Simulation summary

rhombohedral SrAl₂P₂ in R3̄m, at the lattice parameters of SrIn₂P₂
functional: DFT (r2SCAN)
lowest optical phonon at the zone centre (negative if imaginary): 98.59 cm⁻¹

rhombohedral Nb₂V₃Al in R3̄m
functional: DFT (PBEsol)
lowest optical phonon at the zone centre (negative if imaginary): 140.5 cm⁻¹

trigonal silver aluminum disulfide (AgAlS₂) in P3m1, (101̄0) biaxial strain, ε = +1%
functional: PET-OMAD-S (machine-learned potential)
lowest optical phonon at the zone centre (negative if imaginary): 46.11 cm⁻¹

rhombohedral Ga₃AlP₂Sb₂ in R3m
functional: PET-OMat-S (machine-learned potential)
lowest optical phonon at the zone centre (negative if imaginary): 39.21 cm⁻¹